First-principles data

r2SCAN+rVV10 gives CaCl₅RbZn (C2/c) an electron mass (along b) of 0.46 m_e, an electron mass (at 13° from [101]) of 0.48 m_e and an electron mass (at 8° from [10−1]) of 0.57 m_e.